Calculated properties

## orthorhombic HSScSe (Cmc2₁, orthorhombic), +2% isotropic strain within the (010) plane
r²SCAN+D3(BJ) results
longest S–neighbour distance in the first coordination sphere: 2.624 angstrom
strain perpendicular to the (010) plane: -1.720 %

## triclinic Fe₄SSb₄Se₃ (P1, triclinic), under 10 GPa
DFT-r2SCAN results
longest S–neighbour distance in the first coordination sphere: 2.242 angstrom
relative volume variation: -6.774 %